Sc6RuGa2 (P-62m) was studied in r²SCAN, where its states at the Fermi level per eV per atom of its element (Sc 3d) equals 0.75, its states at the Fermi level per eV per atom of its element (Ru 4d) equals 0.22, its states at the Fermi level per eV per atom of its element (Ga 4s) equals 0.014 and its states at the Fermi level per eV per atom of its element (Ga 4p) equals 0.35.

V2B3 (Cmcm) was studied in r²SCAN, where its electron phonon coupling lambda equals 0.32, its three lowest branches share of lambda equals 21 %, its superconducting temperature equals 0.00 K, its superconducting temperature anisotropic equals 0.17 K, its Sommerfeld coefficient with phonon enhancement equals 6.2 mJ/(K² mol of formula units) and its states of both spins at Fermi level equals 0.40 per eV per atom.